{"compound": "2H-WSeS", "system": "carriers: holes", "method": "PBEsol, with the gap widened to HSE06's", "electronic permittivity with the gap widened to HSE06's": 10.8, "static permittivity with the gap widened to HSE06's": 11.0}